DFT results

Calculations on InI (space group Cmcm) with DFT-r2SCAN yield a cell volume V of 302.6 Å³ and a number of atoms in the cell of 8.

With r2SCAN+rVV10, we obtain for orthorhombic RbGeI3 (space group Pna2_1, #33) a unit cell volume of 812.8 Å³ and a number of formula units Z of 4.

With DFT-r2SCAN, we obtain for monoclinic Fe2Ir (space group C2/m, #12) a conventional cell volume (Z = 4) of 154.4 Å³ and a volume per atom of 12.87 Å³.

With PET-MAD-S 1.6 (machine-learned potential), we obtain for NbRu4Al3 (space group Cmmm) a unit-cell volume (16 atoms) of 223.3 Å³ and a volume per atom of 13.95 Å³.

With DFT-HSE06, we obtain for Ti3Ni3InGa2 (space group Amm2) a volume of the conventional unit cell of 258.0 Å³, a number of atoms in the cell of 18 and a volume per atom of 14.33 Å³.

With r2SCAN+SOC, we obtain for CdY2Ag (space group P4/mmm) a cell volume (Z = 1) of 99.73 Å³.

With SevenNet-0 (machine-learned potential), we obtain for delafossite CuYO2 (space group R-3m, #166) a unit-cell volume (hexagonal axes) of 189.2 Å³ and a number of atoms in the cell of 12.

Calculations on YCuAlP (space group P-4m2) with r2SCAN+rVV10 yield a unit cell volume of 1462 Å³ and a number of formula units Z of 20.

With DFT-PBEsol, we obtain for cubic InGaSe2 (space group Fd-3m, #227) a unit-cell volume of 1429 Å³, a number of formula units Z of 16 and a volume per atom of 22.32 Å³.

Calculations on monoclinic K2BF6 (space group Cm, #8) with DFT-r2SCAN yield a unit cell volume of 262.0 Å³ and a number of formula units Z of 2.

With DFT-HSE06, we obtain for V2TaSn (space group Cmcm) a conventional cell volume (Z = 4) of 257.5 Å³.

With DFT-PBEsol, we obtain for BaPdSe (space group Cmcm) a conventional cell volume of 295.6 Å³, a number of atoms in the cell of 12 and a volume per atom of 24.63 Å³.

With DFT-r2SCAN, we obtain for orthorhombic La2Pt2In (space group Cmmm, #65) a cell volume V (10 atoms) of 255.5 Å³.

With DFT-r2SCAN, we obtain for trigonal Na3Y2TiSe6 (space group P-3m1, #164) a unit cell volume of 291.8 Å³ and a number of atoms in the cell of 12.

Calculations on orthorhombic ReOs (space group Pmma, #51) with DFT-r2SCAN yield a unit cell volume (Z = 2) of 57.28 Å³.

Calculations on ilmenite-type ZnSnO3 (space group R-3, #148) with r2SCAN+U yield a cell volume V (hexagonal axes) of 342.0 Å³ and a number of formula units Z of 6.

Calculations on tetragonal KInTe2 (space group I4/mcm, #140) with vdW-DF3-opt1 yield a cell volume V of 527.3 Å³, a number of formula units Z of 4 and a volume per atom of 32.95 Å³.

Calculations on tetragonal PbSeS (space group P-4m2, #115) with r2SCAN+D3(BJ) (remark: doubtful: it relaxed to a cell whose proportions differ from the given one's by over 8%) yield a cell volume of 169.9 Å³ and a number of atoms in the cell of 6.

Calculations on NaTl4In5Se10 (space group I4/mcm) with r2SCAN+rVV10 yield a volume of the conventional unit cell (80 atoms) of 2194 Å³.

Calculations on rhombohedral K2Na2HgAs2 (space group R-3m, #166) with r2SCAN+D3(BJ)-ATM yield a volume of the unit cell (hexagonal axes) of 684.8 Å³ and a number of formula units Z of 3.

With Stillinger-Weber (force field), we obtain for CdZn2STe2 (space group Imm2) a cell volume V (12 atoms) of 324.6 Å³ and a volume per atom of 27.05 Å³.

Calculations on marshite (CuI) with PBE+D2 yield a volume of the conventional unit cell (8 atoms) of 210.4 Å³ and a volume per atom of 26.29 Å³.

Calculations on orthorhombic perovskite CaRuO3 with DFT-PBEsol yield a cell volume (20 atoms) of 221.8 Å³ and a volume per atom of 11.09 Å³.

Calculations on orthorhombic Ta2NbSi6 (space group C222, #21) with PET-OMat-S (machine-learned potential) yield a volume of the conventional unit cell of 265.1 Å³, a number of formula units Z of 2 and a volume per atom of 14.73 Å³.

Calculations on trigonal CaGeWO6 (space group P-31c, #163) with DFT-r2SCAN yield a unit cell volume of 222.3 Å³ and a number of formula units Z of 2.

With vdW-DF3-opt2, we obtain for hexagonal NbAl2 (space group P6/mmm, #191) a unit-cell volume (3 atoms) of 48.55 Å³.

Calculations on Al6P2As3Sb (space group P-4m2) with PET-OMAD-S+D3(BJ) (machine-learned potential) yield a cell volume V (Z = 1) of 267.7 Å³.

With rMS-RPBEl, we obtain for tetragonal Tl2CdGeSe4 (space group I-42m, #121) a cell volume (16 atoms) of 470.7 Å³.

With PET-MAD-S 1.6 (machine-learned potential), we obtain for RbAu5 (space group P6/mmm) a unit cell volume (6 atoms) of 133.6 Å³.

Calculations on cubic H8N2ClF (space group F-43m, #216) with WC yield a unit cell volume (Z = 4) of 365.6 Å³.

Calculations on triclinic Li9Al4 (space group P-1, #2) with DFT-PBE yield a unit cell volume (13 atoms) of 216.9 Å³ and a volume per atom of 16.68 Å³.

Calculations on monoclinic K2Li2ThS4 (space group C2/m, #12) with DFT-r2SCAN yield a volume of the unit cell of 438.4 Å³, a number of formula units Z of 2 and a volume per atom of 24.36 Å³.